Simulation summary

Q: What does DFT (r2SCAN) give for Se_As in SC16 gallium arsenide (1 in 16)?
A: The cell parameter a is 6.986 Å, the avg. dopant–NN distance (4 neighbors) is 2.594 Å and the relative change in mean atomic volume is 1.008 %.

Q: What does DFT (r2SCAN) give for La2Pd4Sn3Bi (P-4m2)?
A: The DOS at EF with SOC is 0.59 per eV per atom.

Q: What does G₀W₀@r²SCAN+U with spin-orbit coupling give for In3VO6 (R-3) (start: r²SCAN+U)?
A: The spin splitting of the conduction band edge (G0W0 on r2SCAN+U with SOC) is 0.09 eV.

Q: What does r²SCAN+rVV10 give for triclinic C10H12N2NiO6S2 (No. 2)?
A: The E_form is -0.40 eV atom⁻¹.